Formula, Space group, Functional, Result
F3Sb, #40, PBE0, cell volume V (16 atoms) 285.1 Å³
F3Fe2O3V, #31, PBE+U, unit-cell volume (18 atoms) 212.9 Å³
MgSc2O4, Fd-3m, HSE, unit cell volume (56 atoms) 668.1 Å³
GaInS3, #160, r2SCAN+D3(BJ), "conventional cell volume (hexagonal axes, Z = 3) 307.5 Å³"